Simulation summary

Ti3S4 (P63/m, no. 176) / r²SCAN, for the best-conducting or the mean polarisation (remark: above a zero of ε1 at 0.42 eV that is too damped to count) / lowest plasmon energy (best-conducting or mean polarization): 2.79 eV
Hg5In2Te8 (I-4m2) / r²SCAN+rVV10 / net magnetization: 0.00 μB/atom